DFT results

With r2SCAN with HSE06 band edges, we obtain for a Si interstitial ($\mathrm{Si_{i}}$) in CuSi$_2$P$_3$ (space group Cc) (at the chemical potential limit most favorable to the defect) (remark: further charges may be stable) an E$_{form}$ (E$_F$ at midgap) of 3.61 eV.

With r2SCAN with HSE06 band edges, we obtain for a S-on-Cl substitution ($\mathrm{S_{Cl}}$) in Ca$_2$VO$_4$Cl (space group Pbcm) (at the chemical potential limit most favorable to the defect) an E$_{form}$ (E$_F$ at midgap) of 1.18 eV.

Calculations on an interstitial H atom ($\mathrm{H_{i}}$) in ordered Mg$_{0.8}$Zn$_{0.2}$O (space group C2/m) (at the chemical potential limit most favorable to the defect) with r2SCAN with HSE06 band edges yield an E$_{form}$ (E$_F$ at midgap) of 2.06 eV.

Calculations on a F-on-Se substitution ($\mathrm{F_{Se}}$) in Zn$_2$SnSe$_4$ (space group I$\bar{4}$) (at the chemical potential limit most favorable to the defect) with r2SCAN+rVV10 with HSE06 band edges yield an E$_{form}$ (E$_F$ at midgap) of 1.35 eV.

With r2SCAN+rVV10 with HSE06 band edges, we obtain for an interstitial H atom ($\mathrm{H_{i}}$) in Ga$_2$TeSe$_2$ (space group I4$_1$md) (at the chemical potential limit most favorable to the defect) an E$_{form}$ (E$_F$ at midgap) of 1.76 eV.

With r2SCAN+rVV10 with HSE06 band edges, we obtain for a Ta-on-Mo substitution ($\mathrm{Ta_{Mo}}$) in molybdenite (MoS$_2$) (space group P6$_3$/mmc) (at the chemical potential limit most favorable to the defect) an E$_{form}$ (E$_F$ at midgap) of -0.45 eV.

With r2SCAN+rVV10 with HSE06 band edges, we obtain for an interstitial H atom ($\mathrm{H_{i}}$) in chalcopyrite CuInTe$_2$ (at the chemical potential limit most favorable to the defect) an E$_{form}$ (E$_F$ at midgap) of 1.98 eV.

With r2SCAN with HSE06 band edges, we obtain for a N-on-S substitution ($\mathrm{N_{S}}$) in ordered Mg$_{0.25}$Zn$_{0.75}$S (space group P$\bar{4}$3m) (at the chemical potential limit most favorable to the defect) an E$_{form}$ (E$_F$ at midgap) of 1.64 eV.